DFT results

r2SCAN meta-GGA predicts that Mg2RhAl [P4mm] has a Rh 4d PDOS at EF (states/eV/Rh atom) of 0.48 and an Al 3p PDOS at EF (states/eV/Al atom) of 0.37.